{"compound": "aktashite (Cu6Hg3As4S12)", "system": "H at an interstitial site, in the growth environment that most promotes this defect", "method": "r²SCAN with HSE06 band edges", "remark": "further charges may be stable", "midgap formation energy [eV]": 1.51}